DFT results

Crystal, Space group, Method, Result
C₂Nb₃O₂, No. 166, r2SCAN, unit cell volume (hexagonal axes) 246.1 Å³; number of atoms in the cell 21
AlPdPt₂, No. 127, r²SCAN+SOC, unit cell volume (8 atoms) 118.1 Å³